SrNiSn [C2/m] by r2SCAN meta-GGA => elastic constant C11 66.6 GPa, elastic constant C12 27.1 GPa, elastic constant C13 22.0 GPa, elastic constant C22 121 GPa, elastic constant C23 21.3 GPa, elastic constant C33 60.9 GPa
Ba2CoPtO6 [P-3m1] by r2SCAN+U => elastic constant C11 153 GPa, elastic constant C12 56.7 GPa, elastic constant C13 37.0 GPa, elastic constant C33 197 GPa, elastic constant C44 -1.3 GPa, elastic constant C14 1.4 GPa
sodalite-type Mg4P6N12S by r2SCAN meta-GGA => elastic constant C11 231 GPa, elastic constant C12 114 GPa, elastic constant C44 94.9 GPa
TaMo6 [R-3] by r2SCAN meta-GGA => elastic constant C11 418 GPa, elastic constant C12 178 GPa, elastic constant C13 197 GPa, elastic constant C33 388 GPa, elastic constant C44 139 GPa, elastic constant C14 -15.1 GPa
PdHfF6 [R-3] by r2SCAN meta-GGA => elastic constant C15 -6.0 GPa
ordered Ba0.5Sr0.5As2 [Pm] by r2SCAN+rVV10 => elastic constant C11 76.2 GPa, elastic constant C12 35.1 GPa, elastic constant C13 34.5 GPa, elastic constant C22 83.4 GPa, elastic constant C23 31.8 GPa, elastic constant C33 59.4 GPa
Sr5PdP [P2_1/m] by r2SCAN+rVV10 => elastic constant C11 29.7 GPa, elastic constant C12 9.1 GPa, elastic constant C13 11.4 GPa, elastic constant C22 47.2 GPa, elastic constant C23 12.4 GPa, elastic constant C33 21.8 GPa
La2GeMoO8 [I-4] by r2SCAN meta-GGA => elastic constant C11 197 GPa, elastic constant C12 125 GPa, elastic constant C13 91.4 GPa, elastic constant C33 186 GPa, elastic constant C44 35.2 GPa, elastic constant C66 47.6 GPa
LuBe13 [Fm-3c] by r2SCAN meta-GGA => elastic constant C11 318 GPa, elastic constant C12 13.7 GPa, elastic constant C44 121 GPa
BaCu2Se2 [Fddd] by r2SCAN meta-GGA => elastic constant C44 19.5 GPa, elastic constant C55 10.7 GPa, elastic constant C66 38.2 GPa
CrTiO4(SO4) [P1] by r2SCAN meta-GGA => elastic constant C11 57.6 GPa, elastic constant C12 18.2 GPa, elastic constant C13 28.3 GPa, elastic constant C22 51.6 GPa, elastic constant C23 28.0 GPa, elastic constant C33 49.5 GPa
melilite-type Eu2MnSi2O7 by r2SCAN+U => elastic constant C11 142 GPa, elastic constant C12 85.1 GPa, elastic constant C13 58.9 GPa, elastic constant C33 136 GPa, elastic constant C44 34.3 GPa, elastic constant C66 44.6 GPa
NdBO3 [P-1] by r2SCAN meta-GGA => elastic constant C24 -10.3 GPa, elastic constant C25 -17.1 GPa, elastic constant C26 -52.5 GPa, elastic constant C34 -40.7 GPa, elastic constant C35 -50.8 GPa, elastic constant C36 -8.5 GPa
ZrNb2C2 [Immm] by r2SCAN meta-GGA => elastic constant C11 424 GPa, elastic constant C12 84.1 GPa, elastic constant C13 109 GPa, elastic constant C22 543 GPa, elastic constant C23 97.1 GPa, elastic constant C33 320 GPa
Sc5AgZn4 [P4/mmm] by r2SCAN meta-GGA => elastic constant C11 122 GPa, elastic constant C12 63.4 GPa, elastic constant C13 65.5 GPa, elastic constant C33 120 GPa, elastic constant C44 68.8 GPa, elastic constant C66 69.2 GPa
MgTi23O40 [Cm] by r2SCAN+U => elastic constant C11 268 GPa, elastic constant C12 102 GPa, elastic constant C13 162 GPa, elastic constant C22 296 GPa, elastic constant C23 121 GPa, elastic constant C33 278 GPa